[r²SCAN] Mg4RhPd2Au [R-3m, No. 166], +2% uniaxial strain along [0001], other dimensions held: mean nearest-neighbour distance = 2.725 Å, distance from rhodium to the closest atom in its first coordination shell = 2.717 Å, longest Rh bond length in the first coordination shell = 2.722 Å
[r²SCAN] W8Hg [I4/mmm, No. 139], +3.6% uniaxial strain along [001], other dimensions held: mean nearest-neighbour distance = 2.734 Å, distance from tungsten to the closest atom in its first coordination shell = 2.641 Å, longest W bond length in the first coordination shell = 3.354 Å
[GGA-PBEsol] Zr5NO2, (110) film, about 10 Å thick (on the ordered crystal's own axes), with S for the outermost O: mean nearest-neighbour distance = 2.188 Å, vertical distance between the top and bottom atoms = 9.757 Å, substituent–host nearest-neighbor distance in the film = 2.425 Å
[r²SCAN] Zr2RuVN4 [P3m1, No. 156], on the lattice of Zr2NbVN4: mean nearest-neighbour distance = 2.132 Å, mean Ru-site bond distance (CN = 6) = 2.240 Å
[r²SCAN] Ti4CuGa5(110) surface [P4/m, No. 83], 8.8 Å film: mean nearest-neighbour distance = 2.599 Å, slab thickness between the outermost nuclei = 7.560 Å, shortest interatomic distance = 2.486 Å
[r²SCAN] SrYRu2Ge2 [P4mm], on the lattice of SrCaRu2Ge2: mean nearest-neighbour distance = 2.689 Å, mean Y-site bond distance (CN = 9) = 3.032 Å
[r²SCAN] bismuth niobate (BiNbO4) [Cmc21, No. 36], +2% uniaxial strain along [010], other dimensions held: mean nearest-neighbour distance = 2.020 Å, distance from niobium to the closest atom in its first coordination shell = 1.850 Å, longest Nb bond length in the first coordination shell = 2.211 Å
[r²SCAN] Pt4AuCu [P4/mmm], (110) surface, 3.9 Å film: mean nearest-neighbour distance = 2.660 Å, slab thickness between the outermost nuclei = 2.298 Å, shortest interatomic distance = 2.585 Å
[r²SCAN] alpha-boron, +2.4% biaxial strain in the (0001) plane, other dimensions held: mean nearest-neighbour distance = 1.735 Å, distance from boron to the closest atom in its first coordination shell = 1.679 Å, longest B bond length in the first coordination shell = 2.098 Å
[r²SCAN] ZrTa2C3(010) surface [C2/c, No. 15], 9.6 Å film: mean nearest-neighbour distance = 2.167 Å, slab thickness between the outermost nuclei = 8.040 Å, shortest interatomic distance = 2.078 Å
[r²SCAN] V3Al [Fm-3m], (110) surface, 4.2 Å film: mean nearest-neighbour distance = 2.376 Å, slab thickness between the outermost nuclei = 2.829 Å, shortest interatomic distance = 2.290 Å
[r²SCAN] MgZnO2 [P-4m2, No. 115], +2% biaxial strain in the (001) plane, other dimensions held: mean nearest-neighbour distance = 1.995 Å, distance from oxygen to the closest atom in its first coordination shell = 1.989 Å, longest O bond length in the first coordination shell = 2.007 Å